Calculated properties

Within HSE06, tetragonal RbNaO (space group P4/nmm) is found to have a unit cell volume of 107.9 Å³ and a number of formula units Z of 2.